| formula | symmetry | system | theory | remark | result |
|---|---|---|---|---|---|
| zinc-blende indium phosphide | F-43m | interstitial palladium, growth conditions most conducive to defect formation | r2SCAN+rVV10 with HSE06 band edges | further charges may be stable | formation energy with Fermi level in mid gap 1.63 eV |
| trigonal Ta2C(01-11) on top of hexagonal TaS2(0001) | - | - | r2SCAN+rVV10 | - | work of separation 2.14 J/m²; shortest distance across 2.44 Å; contact potential -1.58 eV |
| orthorhombic SiP | Cmc21 | S on P's site, site 4a at 0 0.0 0.64 | r2SCAN+rVV10 with HSE06 band edges | - | emission width at 300 K (hole capture at charge -1) 0.49 eV |
| TcCs2Br6 | Fm-3m | - | r2SCAN+SOC | - | magnetic anisotropy constant 0.0040 MJ/m³ |
| GaHg2AgS4 | I-42m | (001) plane strained biaxially by -1% | r2SCAN | - | energy relative to the unstrained cell 0.733 meV/atom; mean in-plane stress, positive in tension -0.501 GPa |
| AuAl5Te8 | P-42m | - | r2SCAN+rVV10 | - | electron mass (in the ab plane) 0.44 m_e; electron mass (along c) 0.70 m_e |
| HgB2C8N8 | P-3m1 | - | HSE06 | - | calculated layer band gap 6.44 eV |
| TlBiHg2Br8 | P-1 | - | r2SCAN+rVV10 | - | volume 33.7 Å³ per atom |
| P63mc ZnO(11-20) on F-43m ZnS(110), fit 2 | - | - | r2SCAN+rVV10 | - | work of separation 0.638 J/m²; shortest distance across 1.97 Å; interface dipole -0.515 eV |
| AgSbSe3 | C2/m | - | r2SCANh | - | magnetic moment 0.00 μB per atom |
| Zr3CN2 | P-6m2 | - | r2SCAN+SOC | - | density of states within about 0.4 eV of the Fermi level 0.248 states/eV per atom |
| Zr8Co3Cu | C222 | +0.5% biaxial strain in the (010) plane | r2SCAN | - | longest distance from Zr to its first shell of neighbours 3.505 Å; strain normal to the (010) plane -0.655 % |
| Ti3Fe5O12 | P1 | - | r2SCAN+U | - | calculated band gap 1.16 eV |
| CoFe7 (10-11) | R-3m | Fe termination above Fe, Fe and Co | r2SCAN | - | work function 3.89 eV |
| RuRhBa2O6 | C2/m | - | r2SCAN | - | states at the Fermi level 0.098 per eV per atom |
| Bi2Te3 on In2Se3-down | - | - | HSE06 with r2SCAN's spin-orbit shift | - | calculated lower sheet's gap 1.50 eV |